Q: What does r2SCAN+rVV10 give for tetragonal Lu3As2Se [I4/mmm]?
A: The cell volume (Z = 2) is 267.5 Å³ and the volume per atom is 22.29 Å³.

Q: What does DFT (PBEsol) give for trigonal Sr3Sc2ZrO9 (strontium scandium zirconium oxide) [P-3m1]?
A: The conventional cell volume (15 atoms) is 207.6 Å³.

Task: estimate the MS0 result for tetragonal Ir2PdIn2Ga intermetallic [I4mm].
Answer: unit cell volume (24 atoms) 378.4 Å³ and volume per atom 15.77 Å³

Q: What does DFT (r2SCAN) give for monoclinic MgTlAs (magnesium thallium arsenide) [P2_1/m]?
A: The unit cell volume (6 atoms) is 153.8 Å³ and the volume per atom is 25.63 Å³.

Task: estimate the r2SCAN+rVV10 result for monoclinic Tl2CeAcS4 (thallium cerium actinium sulfide) [P2/m].
Answer: unit cell volume (8 atoms) 236.0 Å³

Q: What does TPSS give for cubic NiSb (nickel antimonide) [Fm-3m]?
A: The conventional cell volume is 141.4 Å³ and the number of atoms in the cell is 8.

Q: What does CHGNet 0.3.0 (machine-learned potential) give for K2NiF4-type Sr2TiO4?
A: The unit cell volume is 195.7 Å³, the number of atoms in the cell is 14 and the volume per atom is 13.98 Å³.

Q: What does DFT (r2SCAN) give for wollastonite (CaSiO3) [P-1]?
A: The cell volume V (30 atoms) is 397.5 Å³.

Task: estimate the MS-B86bl result for wurtzite GaAs.
Answer: volume of the conventional unit cell (Z = 2) 93.45 Å³ and volume per atom 23.36 Å³

Q: What does hybrid DFT (HSE06) give for cubic ZnSiO3 [Pm-3m]?
A: The volume of the unit cell is 42.72 Å³ and the number of formula units Z is 1.

Q: What does SevenNet-0 (machine-learned potential) give for RbMgMnCl6 [C2] (remark: doubtful)?
A: The volume of the unit cell is 523.6 Å³ and the number of atoms in the cell is 18.

Task: estimate the AM05 result for tetragonal CrOF2 [P4/mmm] (remark: not the ground state).
Answer: unit-cell volume 51.33 Å³, number of formula units Z 1 and volume per atom 12.83 Å³